First-principles data

compound & space group & method & perceptual lightness L* & CIE a* & CIELAB b* (+ yellow, − blue) & CIE 1976 a,b chroma \\
\hline
ScTiCu4ZnAl & P4/mmm & DFT (r2SCAN) & 71 & 5 & 5 & 7 \\
Y$_{4}$GeSbSe$_{2}$ & P2/m, #10 & r²SCAN+rVV10 & 65 & 1 & 1 & 1 \\
UCuP$_{2}$ & I4/mmm, #139 & DFT (r2SCAN) & 76 & 0.00 & 2 & 2 \\
Rh$_{4}$Ir$_{4}$Pt & I4/mmm, #139 & DFT (r2SCAN) & 91 & -1 & 2 & 2 \\
TiNiRuGa & F$\bar{4}$3m, #216 & DFT (r2SCAN) & 76 & 1 & -3 & 3 \\
Sc4GaAlN2 & P-6m2 & DFT (r2SCAN) & 75 & -6 & 3 & 6 \\
TmNi4Au & F-43m & DFT (r2SCAN) & 85 & -1 & 6 & 6 \\
AgHf4Te8 & F-43m & r²SCAN+rVV10 & 67 & 5 & 8 & 9 \\